Computed values

compound; symmetry; method; result
monoclinic La₅Pd₅Ag₂ intermetallic; C2/m; r2SCAN meta-GGA; "⟨q_Bader⟩(La) 1.44 e; ⟨q_Bader⟩(Pd) -1.18 e; ⟨q_Bader⟩(Ag) -0.67 e"
trigonal zinc chromium plutonium oxide ZnCrPuO₆; P3̄1c; r²SCAN+U; "⟨q_Bader⟩(Zn) 1.46 e; ⟨q_Bader⟩(Cr) 1.90 e; ⟨q_Bader⟩(Pu) 2.71 e; ⟨q_Bader⟩(O) -1.01 e"